DFT results

the scandium zirconium nitride Sc2ZrN3 [C2/m, #12] was studied in phonons alone in r2SCAN, at 300 K, where its mean free path of conduction electrons at 300 K with the r2SCAN meta-GGA equals 12.8 nm.
Within phonons alone in r2SCAN, at 300 K, In6ZnSbO12 [R-3, #148] is found to have a mean free path of conduction electrons at 300 K with the r2SCAN meta-GGA of 18.5 nm.